First-principles data

We ran r2SCAN with HSE06 band edges on the F(O) defect in Mg3ZnO4 (#8) (lattice site 2a (0.3 0 0.3), growth environment most favourable for its incorporation) (remark: further charges may be stable) and found that its formation energy in the +1 charge state with the Fermi level at the valence band maximum is -2.32 eV and its formation energy in the 0 charge state with the Fermi level at the valence band maximum is 1.89 eV.

When Na2Pt2P2S7O (Cm) is calculated with DFT-r2SCAN, the hole effective mass m_h* harmonically averaged over directions is 1.739 m₀ and the maximum zone-centre vibrational frequency of the computational cell is 981.7 cm^-1.

We ran DFT-HSE06 on the N(O) defect in beta-Sr2SiO4 (on the 4e position, fractional coordinates 0.29, 0.0, 0.57) and found that its (3+/2+) CTL above the VBM is 0.47 eV, its (3+/2+) CTL below the CBM is 5.87 eV, its (2+/1+) CTL above the VBM is 1.10 eV, its (2+/1+) CTL below the CBM is 5.24 eV, its (1+/0) CTL above the VBM is 2.17 eV and its (1+/0) CTL below the CBM is 4.17 eV.

We ran r2SCAN+rVV10 on a (01-15)-oriented surface of CdAlSbSe (#160) (remark: may be polar) and found that its surface formation energy is 0.8 J/m^2.

We ran r2SCAN+rVV10 on LuSeAt (#59) and found that its heat of formation is -1.7 eV/atom.

We ran DFT-r2SCAN on BaNi4Ga2 (P42/mnm) and found that its mean atoms-in-molecules (AIM) charge on Ba is 1.07 e, its mean atoms-in-molecules (AIM) charge on Ni is -0.26 e and its mean atoms-in-molecules (AIM) charge on Ga is -0.02 e.

We ran r2SCAN+rVV10 with HSE06 band edges on R-3 NaBiO3(0001) on Fm-3m NaCl(100) and found that its valence band offset ΔE_v (positive if lower in NaCl) is -0.0766 eV and its conduction band offset ΔE_c (positive if lower in NaCl) is -4.13 eV.

When Y2O2(O2) (#12) is calculated with DFT-HSE06, the calculated minimum vertical gap between the valence and conduction bands is 5.90 eV and the calculated band gap in the presence of spin-orbit coupling is 5.74 eV.

We ran DFT-r2SCAN on SbP4O12 (P-1) and found that its 44 component of the elastic stiffness tensor in Voigt notation is 31.3 GPa, its 55 component of the elastic stiffness tensor in Voigt notation is 29.1 GPa, its 66 component of the elastic stiffness tensor in Voigt notation is 10.2 GPa, its 14 component of the elastic stiffness tensor in Voigt notation is 8.5 GPa, its 15 component of the elastic stiffness tensor in Voigt notation is -0.2 GPa and its 16 component of the elastic stiffness tensor in Voigt notation is 3.1 GPa.

We ran r2SCAN+rVV10 on PbS (#186) and found that its energy above the ground-state hull is 65 meV per atom, its cohesive energy is 3.70 eV/atom, its volumetric mass density is 7.36 g/cm^3 and its formation energy with SOC is -0.495 eV/atom. In the lab, PbS (Fm-3m) shows a cohesive energy of 574.2 kJ/mol, or 2.976 eV per atom (298 K) and a formation enthalpy of -100.4 kJ/mol (298 K). In the lab, PbS (galena, Fm-3m) shows a density of 7.6 g/cm³.

When CaLaZn4 (F-43m) is calculated with DFT-r2SCAN, the Ca 3d contribution to N(E_F) in states per eV per Ca atom is 0.54, the La 5d contribution to N(E_F) in states per eV per La atom is 0.84, the La 4f contribution to N(E_F) in states per eV per La atom is 0.12 and the Zn 3d contribution to N(E_F) in states per eV per Zn atom is 0.009.

We ran MACE-MPA-0 (machine-learned potential) on Sr3BaS4 (Cmmm) and found that its V/N is 29 Å³ per atom.

We ran DFT-HSE06 on PbRh2TiO6 (C2/m) and found that its calculated minimum vertical gap between the valence and conduction bands is 3.03 eV.

We ran DFT-HSE06 on melt-quenched amorphous Si0.78Mg0.22O1.78 (remark: a learned potential made the glass) and found that its calculated band gap E_g including band-tail states is 5.566 eV.

When TlTi2Cl6 (#12) is calculated with r2SCAN+U+rVV10, the local magnetic moment on Ti is 1.19 μB.

When a (110)-oriented surface of Hf4CN3 (#221) (terminated by half a plane of Hf2N2, with Hf2CN beneath) is calculated with DFT-r2SCAN, the surface formation energy is 2.5 J/m^2.

When LaScZn2In2 (#156) is calculated with DFT-r2SCAN, the La 5d contribution to N(E_F) in states per eV per La atom is 0.36, the La 4f contribution to N(E_F) in states per eV per La atom is 0.022, the Sc 3d contribution to N(E_F) in states per eV per Sc atom is 0.45, the Zn 3d contribution to N(E_F) in states per eV per Zn atom is 0.007, the In 5s contribution to N(E_F) in states per eV per In atom is 0.005 and the In 5p contribution to N(E_F) in states per eV per In atom is 0.14.

We ran DFT-r2SCAN on Mg2Rh3In (#123) and found that its 11 component of the elastic stiffness tensor in Voigt notation is 217 GPa, its 12 component of the elastic stiffness tensor in Voigt notation is 104 GPa, its 13 component of the elastic stiffness tensor in Voigt notation is 102 GPa, its 33 component of the elastic stiffness tensor in Voigt notation is 222 GPa, its 44 component of the elastic stiffness tensor in Voigt notation is 84.8 GPa and its 66 component of the elastic stiffness tensor in Voigt notation is 90.8 GPa.

We ran DFT-r2SCAN on Ca2Cu4Si3P (P4mm) and found that its bulk modulus B_0 is 102 GPa.

When CdHg3S4 (#215) is calculated with DFT-r2SCAN, the Voigt–Reuss–Hill shear modulus is 15.16 GPa, the VRH Young's modulus is 41.90 GPa, the second-order elastic constant C11 is 69.82 GPa, the second-order elastic constant C12 is 53.73 GPa and the second-order elastic constant C44 is 23.14 GPa.

When V5MoGe2 (P-4m2) is calculated with DFT-r2SCAN, the mean atoms-in-molecules (AIM) charge on V is 0.58 e, the mean atoms-in-molecules (AIM) charge on Mo is -0.42 e and the mean atoms-in-molecules (AIM) charge on Ge is -1.23 e.

We ran r2SCAN+rVV10 on AgGaTeSe (Cc) and found that its volumetric mass density is 5.86 g/cm^3, its decomposition energy (negative if stable) is 12 meV per atom and its cohesive energy is 3.25 eV/atom.

We ran r2SCAN+U on Eu2AmMoO6 (#2) and found that its mean atoms-in-molecules (AIM) charge on Eu is 1.78 e, its mean atoms-in-molecules (AIM) charge on Am is 2.07 e, its mean atoms-in-molecules (AIM) charge on Mo is 2.31 e and its mean atoms-in-molecules (AIM) charge on O is -1.32 e.

When Pt5Ag (P4/mmm) is calculated with WC+SOC, the calculated VBM–CBM gap is 0.0 eV.